With r2SCAN, we obtain for TaMg2La3O9 [P2_1/c] a bulk modulus B of 144 GPa.